TiV2Mn [Immm] was studied in HSE06, where its conventional cell volume (8 atoms) equals 104.2 Å³ and its volume per atom equals 13.03 Å³.
Within Stillinger-Weber (force field), Cd6ZnSe7 [R3m] is found to have a conventional cell volume (hexagonal axes) of 1129 Å³, a number of atoms in the cell of 42 and a volume per atom of 26.89 Å³.
Within SevenNet-l3i5+D3(BJ) (machine-learned potential), β-germanium nitride is found to have a conventional cell volume (14 atoms) of 174.6 Å³.
TaMo [P4/nmm] was studied in LAK, where its conventional cell volume (Z = 2) equals 69.91 Å³.
Within r²SCAN, PdPtCuGa [Pmmm] is found to have a conventional cell volume (Z = 1) of 55.40 Å³ and a volume per atom of 13.85 Å³.
Within MACE-MPA-0 (machine-learned potential), HfZrSiGe [Pm] is found to have a conventional cell volume of 143.5 Å³ and a number of formula units Z of 2.
Within r2SCAN+D4, B1 silver chloride is found to have a conventional cell volume of 167.7 Å³, a number of formula units Z of 4 and a volume per atom of 20.96 Å³.
InAlO3 [Cm] was studied in MACE-MPA-0+D3(BJ) (machine-learned potential), where its conventional cell volume equals 230.1 Å³ and its number of atoms in the cell equals 20.
Within MACE-MPA-0 (machine-learned potential), OsNiF6 [R-3] is found to have a conventional cell volume (hexagonal axes, Z = 3) of 312.2 Å³.
LaCo2Sb2 [Fmmm] was studied in PBEsol, where its conventional cell volume equals 396.3 Å³, its number of formula units Z equals 4 and its volume per atom equals 19.81 Å³.
Within r²SCAN, KCdBi [P4/nmm] is found to have a conventional cell volume of 204.0 Å³ and a number of formula units Z of 2.
Within r²SCAN, PtAu [R3m] is found to have a conventional cell volume (hexagonal axes) of 294.5 Å³ and a number of atoms in the cell of 18.